First-principles data

Formula & Symmetry & Theory & Free-carrier plasma energy without interband screening [eV] & Minimum principal-axis bare plasma energy ħω_p,min [eV] & Lowest-energy plasmon [eV] & Plasmonic figure of merit −ε′/ε″ at 633 nm & Solar absorptance of an opaque sample [%] & Visible light transmittance of a 10 nm film [%] \\
\hline
Ba2Pd3CuSb4 & P-4m2 & r2SCAN & 3.99 & 2.77 & 11.99 & 0.46 & 45 & 56 \\